Simulation summary

r²SCAN, with a core hole gives HoCoSi₂ (space group Cmcm) a mean Co 2p3/2 BE (with core hole) of 777.98 eV and a maximum Co 2p3/2 BE difference between sites of 0.00 eV.